First-principles data

FePt4Cu3 [No. 123] was studied in r2SCAN, where its formation enthalpy equals -0.26 eV per atom.

Within PBEsol, Zn2In2N2SO [No. 6] is found to have a formation enthalpy of -0.48 eV per atom.